Simulation summary

When Sc4Rh2CuZn in R-3m is calculated with DFT-r2SCAN, the interband ε2 at 3 eV is 8.8 and the interband ε2 at 5 eV is 11.
We ran DFT-r2SCAN on La2YIr9 in R-3m and found that its 11 component of the elastic stiffness tensor in Voigt notation is 307 GPa, its 12 component of the elastic stiffness tensor in Voigt notation is 177 GPa, its 13 component of the elastic stiffness tensor in Voigt notation is 130 GPa, its 33 component of the elastic stiffness tensor in Voigt notation is 355 GPa, its 44 component of the elastic stiffness tensor in Voigt notation is 43.1 GPa and its 14 component of the elastic stiffness tensor in Voigt notation is 29.1 GPa.
When C2/m TaSb2(10-1) on Cmce Ba5Sb4(001) is calculated with r2SCAN+rVV10 (remark: this method failed a lab check: work of separation), the W_sep is 0.73 J/m².
When electrons in PtTiO4 in I41md is calculated with r2SCAN + spin-orbit coupling (remark: The undoped crystal's own electrons and holes change the coefficient by 10 μV/K or more up to 10¹⁸ per cm³ at 900 K, and the second set's often at heavier doping and lower temperature too. Those values hang on the gap, and on giving electrons and holes the same relaxation time. r2SCAN usually makes a gap too narrow. HSE06 gives these bands a gap of 2.34 eV), the absolute Seebeck coefficient S(T = 900 K) at doping level N = 1e+18 cm⁻³ is -491 μV/K, the absolute Seebeck coefficient S(T = 900 K) at doping level N = 1e+19 cm⁻³ is -515 μV/K, the absolute Seebeck coefficient S(T = 900 K) at doping level N = 1e+20 cm⁻³ is -324 μV/K and the absolute Seebeck coefficient S(T = 900 K) at doping level N = 1e+21 cm⁻³ is -151 μV/K.
When Na2Mg2BiAs in P4mm is calculated with r2SCAN+rVV10, the distance to the convex hull is 26 meV per atom, the crystal binding energy relative to isolated atoms is 2.54 eV atom⁻¹, the ρ is 4.11 g/cm^3 and the energy of formation including the spin-orbit interaction is -0.616 eV atom⁻¹.
We ran DFT-r2SCAN on KAg(NO3)F in P2_12_12_1 and found that its shear modulus μ is 7 GPa and its Young modulus is 20 GPa.
We ran r2SCAN+rVV10 shifted to the HSE06 gap on K2PbHfTe4 in P2/m and found that its refractive index at 589 nm nearly normal to the ab plane is 2.95, its b-axis refractive index at 589 nm is 3.93 and its refractive index at 589 nm for light polarized at 3° to a is 5.61.
When substitutional Eu on the Ca site (Eu_Ca) in Li4Ca2MgSi2N6 in C2/m (at the defect's most favorable μ limit) is calculated with r2SCAN with HSE06 band edges, the E_f(q = +2, EF = E_VBM) is -1.11 eV, the E_f(q = +1, EF = E_VBM) is -1.50 eV, the E_f(q = 0, EF = E_VBM) is 0.55 eV and the E_f(q = -1, EF = E_VBM) is 4.98 eV.
When LaIr2Sn2 in I4/mmm is calculated with DFT-r2SCAN, the DOS at the Fermi level (SOC included) is 0.68 per eV per atom.
We ran DFT-r2SCAN on FeCu2Zn in P4mm and found that its calculated Eg is 0.0 eV.
When ScGe2TaO8 in I-4m2 is calculated with DFT-r2SCAN, the hydrostatic pressure coefficient of the energy gap is 22.7 meV/GPa, the calculated change in band gap per unit volumetric strain is -4.97 eV, the calculated V(∂Eg^dir/∂V) is -6.16 eV and the inverse volume compressibility is 219 GPa.
We ran DFT-r2SCAN on Y2Pt4P3 in I-4m2 and found that its DOS at EF is 0.25 per eV per atom.